DFT results

r²SCAN+U gives BaAg2CuF6 (P21/c) a saturation magnetization of 0.075 T.
a learned potential predicts that amorphous Ge27Ga15Si7Se51 has a dens. of 4.479 g/cc, a number density of 37.303 atoms/nm³ and an average coordination number Z of 3.161.